DFT results

Calculations on negative charge carriers (e⁻) in Ag2MgGeO4 in I-4 with HSE06 + SOC yield a highest power factor normalised by the relaxation time at 300 K of 2.4 ×10¹⁰ W/(m K² s), a highest power factor normalised by the relaxation time at 600 K of 6.7 ×10¹⁰ W/(m K² s) and a highest power factor normalised by the relaxation time at 900 K of 12 ×10¹⁰ W/(m K² s).
Calculations on negative charge carriers (e⁻) in SrAg2SnSe2S2 in C2 with HSE06 + SOC yield a maximum S²σ/τ at 900 K for abs(S) ≥ 100 μV/K of 11 ×10¹⁰ W/(m K² s).
Calculations on holes in LuAl3C3 in P63/mmc with r2SCAN + SOC (remark: The undoped crystal's own electrons and holes change the coefficient by 10 μV/K or more up to 10¹⁹ per cm³ at 600 K and up to 10²⁰ at 900 K, and the second set's often at heavier doping and lower temperature too. Those values, of which some even have their sign reversed, hang on the gap, and on giving electrons and holes the same relaxation time. r2SCAN usually makes a gap too narrow. HSE06 gives these bands a gap of 0.70 eV) yield a maximum S²σ/τ at 600 K for abs(S) ≥ 100 μV/K of 11 ×10¹⁰ W/(m K² s).
Calculations on negative charge carriers (e⁻) in ordered Hf0.5Ti0.5O2 in P1 with r2SCAN + SOC (remark: The electrons are so heavy that they may hop rather than move in bands, which the calculation assumes) yield a highest power factor normalised by the relaxation time at 300 K of 6.2 ×10¹⁰ W/(m K² s), a highest power factor normalised by the relaxation time at 600 K of 8.0 ×10¹⁰ W/(m K² s) and a highest power factor normalised by the relaxation time at 900 K of 8.9 ×10¹⁰ W/(m K² s).
With HSE06 + SOC, we obtain for negative charge carriers (e⁻) in Cu2ZnSiSeS3 in Cm a highest power factor normalised by the relaxation time at 300 K of 5.0 ×10¹⁰ W/(m K² s), a highest power factor normalised by the relaxation time at 600 K of 21 ×10¹⁰ W/(m K² s) and a highest power factor normalised by the relaxation time at 900 K of 48 ×10¹⁰ W/(m K² s).
With HSE06 + SOC, we obtain for hole-type charge carriers in BeSiP2 in I-42d a highest power factor normalised by the relaxation time at 300 K of 18 ×10¹⁰ W/(m K² s), a highest power factor normalised by the relaxation time at 600 K of 49 ×10¹⁰ W/(m K² s) and a highest power factor normalised by the relaxation time at 900 K of 86 ×10¹⁰ W/(m K² s).
With r2SCAN + SOC, we obtain for electrons in Mg2Al2Te2S3 in P-3m1 a highest power factor normalised by the relaxation time at 300 K of 13 ×10¹⁰ W/(m K² s), a highest power factor normalised by the relaxation time at 600 K of 33 ×10¹⁰ W/(m K² s) and a highest power factor normalised by the relaxation time at 900 K of 60 ×10¹⁰ W/(m K² s).
Calculations on electrons in TiGeO3 in I4/m with HSE06 + SOC yield a highest power factor normalised by the relaxation time at 300 K of 5.3 ×10¹⁰ W/(m K² s), a highest power factor normalised by the relaxation time at 600 K of 12 ×10¹⁰ W/(m K² s) and a highest power factor normalised by the relaxation time at 900 K of 17 ×10¹⁰ W/(m K² s).
Calculations on hole-type charge carriers in CaZnAs in C2/m with r2SCAN + SOC (remark: The undoped crystal's own electrons and holes change the coefficient by 10 μV/K or more up to 10¹⁸ per cm³ at 600 K and up to 10¹⁹ at 900 K, and the second set's often at heavier doping and lower temperature too. Those values hang on the gap, and on giving electrons and holes the same relaxation time. r2SCAN usually makes a gap too narrow. HSE06 gives these bands a gap of 0.77 eV) yield a maximum S²σ/τ at 300 K for abs(S) ≥ 100 μV/K of 5.9 ×10¹⁰ W/(m K² s).
Calculations on negative charge carriers (e⁻) in AgMgGaTe3 in Cm with r2SCAN + SOC (remark: The undoped crystal's own electrons and holes change the coefficient by 10 μV/K or more up to 10¹⁸ per cm³ at 600 K and up to 10¹⁹ at 900 K, and the second set's often at heavier doping and lower temperature too. Those values hang on the gap, and on giving electrons and holes the same relaxation time. r2SCAN usually makes a gap too narrow. HSE06 gives these bands a gap of 0.97 eV) yield a maximum S²σ/τ at 300 K for abs(S) ≥ 100 μV/K of 6.8 ×10¹⁰ W/(m K² s).
Calculations on negative charge carriers (e⁻) in KTlO in C2/m with r2SCAN + SOC yield a highest power factor normalised by the relaxation time at 300 K of 5.4 ×10¹⁰ W/(m K² s), a highest power factor normalised by the relaxation time at 600 K of 14 ×10¹⁰ W/(m K² s) and a highest power factor normalised by the relaxation time at 900 K of 24 ×10¹⁰ W/(m K² s).
With HSE06 + SOC, we obtain for hole-type charge carriers in orthorhombic dicalcium silicide a highest power factor normalised by the relaxation time at 300 K of 5.0 ×10¹⁰ W/(m K² s), a highest power factor normalised by the relaxation time at 600 K of 11 ×10¹⁰ W/(m K² s) and a highest power factor normalised by the relaxation time at 900 K of 17 ×10¹⁰ W/(m K² s).
With r2SCAN + SOC, we obtain for negative charge carriers (e⁻) in Ca2MgBi2 in Cmc2_1 (remark: The undoped crystal's own electrons and holes change the coefficient by 10 μV/K or more up to 10¹⁸ per cm³ at 300 K, up to 10¹⁹ at 600 K and up to 10¹⁹ at 900 K, and the second set's often at heavier doping and lower temperature too. Those values hang on the gap, and on giving electrons and holes the same relaxation time. r2SCAN usually makes a gap too narrow. HSE06 gives these bands a gap of 0.20 eV) a highest power factor normalised by the relaxation time at 300 K of 4.1 ×10¹⁰ W/(m K² s), a highest power factor normalised by the relaxation time at 600 K of 11 ×10¹⁰ W/(m K² s) and a highest power factor normalised by the relaxation time at 900 K of 18 ×10¹⁰ W/(m K² s).
With r2SCAN + SOC, we obtain for holes in chalcopyrite AgInS2 in I-42d (remark: The undoped crystal's own electrons and holes change the coefficient by 10 μV/K or more up to 10¹⁸ per cm³ at 900 K, and the second set's often at heavier doping and lower temperature too. Those values hang on the gap, and on giving electrons and holes the same relaxation time. r2SCAN usually makes a gap too narrow. HSE06 gives these bands a gap of 1.48 eV) a maximum S²σ/τ at 300 K for abs(S) ≥ 100 μV/K of 9.2 ×10¹⁰ W/(m K² s).
With r2SCAN + SOC, we obtain for negative charge carriers (e⁻) in ordered In0.5Al0.5N in I-42d a highest power factor normalised by the relaxation time at 300 K of 1.8 ×10¹⁰ W/(m K² s), a highest power factor normalised by the relaxation time at 600 K of 5.0 ×10¹⁰ W/(m K² s) and a highest power factor normalised by the relaxation time at 900 K of 9.0 ×10¹⁰ W/(m K² s).
Calculations on hole-type charge carriers in ordered W0.5Mo0.5S2 in Cmm2 with HSE06 + SOC yield a maximum S²σ/τ at 300 K for abs(S) ≥ 100 μV/K of 3.6 ×10¹⁰ W/(m K² s), a maximum S²σ/τ at 600 K for abs(S) ≥ 100 μV/K of 10 ×10¹⁰ W/(m K² s) and a maximum S²σ/τ at 900 K for abs(S) ≥ 100 μV/K of 23 ×10¹⁰ W/(m K² s).
Calculations on hole-type charge carriers in Sr2LaNbO6 in P2_1/c with r2SCAN + SOC (remark: The holes are so heavy that they may hop rather than move in bands, which the calculation assumes) yield a highest power factor normalised by the relaxation time at 300 K of 14 ×10¹⁰ W/(m K² s).
With r2SCAN + SOC, we obtain for hole-type charge carriers in Y2Si(PO4)2(P2O7) in P2_12_12 a highest power factor normalised by the relaxation time at 300 K of 6.8 ×10¹⁰ W/(m K² s), a highest power factor normalised by the relaxation time at 600 K of 11 ×10¹⁰ W/(m K² s) and a highest power factor normalised by the relaxation time at 900 K of 12 ×10¹⁰ W/(m K² s).
Calculations on holes in ZnSeO4 in Cmcm with HSE06 + SOC yield a highest power factor normalised by the relaxation time at 300 K of 11 ×10¹⁰ W/(m K² s), a highest power factor normalised by the relaxation time at 600 K of 28 ×10¹⁰ W/(m K² s) and a highest power factor normalised by the relaxation time at 900 K of 41 ×10¹⁰ W/(m K² s).
With HSE06 + SOC, we obtain for negative charge carriers (e⁻) in Na5Y4Si4O16F in I-4 a highest power factor normalised by the relaxation time at 300 K of 2.9 ×10¹⁰ W/(m K² s), a highest power factor normalised by the relaxation time at 600 K of 8.1 ×10¹⁰ W/(m K² s) and a highest power factor normalised by the relaxation time at 900 K of 14 ×10¹⁰ W/(m K² s).
With r2SCAN + SOC, we obtain for negative charge carriers (e⁻) in Sr4AsNTe in Cmcm (remark: The undoped crystal's own electrons and holes change the coefficient by 10 μV/K or more up to 10¹⁸ per cm³ at 900 K, and the second set's often at heavier doping and lower temperature too. Those values hang on the gap, and on giving electrons and holes the same relaxation time. r2SCAN usually makes a gap too narrow. HSE06 gives these bands a gap of 1.13 eV) a highest power factor normalised by the relaxation time at 300 K of 2.8 ×10¹⁰ W/(m K² s), a highest power factor normalised by the relaxation time at 600 K of 7.5 ×10¹⁰ W/(m K² s) and a highest power factor normalised by the relaxation time at 900 K of 13 ×10¹⁰ W/(m K² s).
Calculations on negative charge carriers (e⁻) in SrAgScTe3 in P2_1/m with HSE06 + SOC yield a highest power factor normalised by the relaxation time at 300 K of 4.7 ×10¹⁰ W/(m K² s), a highest power factor normalised by the relaxation time at 600 K of 11 ×10¹⁰ W/(m K² s) and a highest power factor normalised by the relaxation time at 900 K of 16 ×10¹⁰ W/(m K² s).
Calculations on hole-type charge carriers in SrCuScSeS2 in Cmcm with r2SCAN + SOC (remark: The undoped crystal's own electrons and holes change the coefficient by 10 μV/K or more up to 10¹⁸ per cm³ at 900 K, and the second set's often at heavier doping and lower temperature too. Those values hang on the gap, and on giving electrons and holes the same relaxation time. r2SCAN usually makes a gap too narrow. HSE06 gives these bands a gap of 1.68 eV) yield a highest power factor normalised by the relaxation time at 300 K of 9.6 ×10¹⁰ W/(m K² s), a highest power factor normalised by the relaxation time at 600 K of 26 ×10¹⁰ W/(m K² s) and a highest power factor normalised by the relaxation time at 900 K of 37 ×10¹⁰ W/(m K² s).
With HSE06 + SOC, we obtain for holes in Sr3SbN in P63/mmc a maximum S²σ/τ at 600 K for abs(S) ≥ 100 μV/K of 6.8 ×10¹⁰ W/(m K² s).
With HSE06 + SOC, we obtain for hole-type charge carriers in barium molybdate(VI) in P2_1/m a highest power factor normalised by the relaxation time at 300 K of 19 ×10¹⁰ W/(m K² s), a highest power factor normalised by the relaxation time at 600 K of 32 ×10¹⁰ W/(m K² s) and a highest power factor normalised by the relaxation time at 900 K of 37 ×10¹⁰ W/(m K² s).
With r2SCAN + SOC, we obtain for hole-type charge carriers in La2YScS6 in P2_1/c a maximum S²σ/τ at 300 K for abs(S) ≥ 100 μV/K of 4.1 ×10¹⁰ W/(m K² s).
With HSE06 + SOC, we obtain for hole-type charge carriers in Hg2CdTe2Se in Cmc2_1 a highest power factor normalised by the relaxation time at 300 K of 4.4 ×10¹⁰ W/(m K² s), a highest power factor normalised by the relaxation time at 600 K of 13 ×10¹⁰ W/(m K² s) and a highest power factor normalised by the relaxation time at 900 K of 22 ×10¹⁰ W/(m K² s).
Calculations on negative charge carriers (e⁻) in MgZrN2 in Pnma with HSE06 + SOC yield a highest power factor normalised by the relaxation time at 300 K of 7.1 ×10¹⁰ W/(m K² s), a highest power factor normalised by the relaxation time at 600 K of 17 ×10¹⁰ W/(m K² s) and a highest power factor normalised by the relaxation time at 900 K of 29 ×10¹⁰ W/(m K² s).
Calculations on electrons in AuInGeS3 in Cmcm with r2SCAN + SOC (remark: The undoped crystal's own electrons and holes change the coefficient by 10 μV/K or more up to 10¹⁸ per cm³ at 900 K, and the second set's often at heavier doping and lower temperature too. Those values hang on the gap, and on giving electrons and holes the same relaxation time. r2SCAN usually makes a gap too narrow. HSE06 gives these bands a gap of 1.23 eV) yield a maximum S²σ/τ at 300 K for abs(S) ≥ 100 μV/K of 5.2 ×10¹⁰ W/(m K² s).
With r2SCAN + SOC, we obtain for negative charge carriers (e⁻) in Cs2Pb(NO3)2Cl2 in I4_1/amd a highest power factor normalised by the relaxation time at 300 K of 6.4 ×10¹⁰ W/(m K² s), a highest power factor normalised by the relaxation time at 600 K of 12 ×10¹⁰ W/(m K² s) and a highest power factor normalised by the relaxation time at 900 K of 15 ×10¹⁰ W/(m K² s).
With r2SCAN + SOC, we obtain for electrons in Ag5AsSe4 in P1 (remark: The undoped crystal's own electrons and holes change the coefficient by 10 μV/K or more up to 10¹⁸ per cm³ at 900 K, and the second set's often at heavier doping and lower temperature too. Those values hang on the gap, and on giving electrons and holes the same relaxation time. r2SCAN usually makes a gap too narrow. HSE06 gives these bands a gap of 1.52 eV) a maximum S²σ/τ at 300 K for abs(S) ≥ 100 μV/K of 6.4 ×10¹⁰ W/(m K² s).
Calculations on hole-type charge carriers in brownmillerite C2A with r2SCAN + SOC yield a highest power factor normalised by the relaxation time at 300 K of 8.5 ×10¹⁰ W/(m K² s), a highest power factor normalised by the relaxation time at 600 K of 17 ×10¹⁰ W/(m K² s) and a highest power factor normalised by the relaxation time at 900 K of 26 ×10¹⁰ W/(m K² s).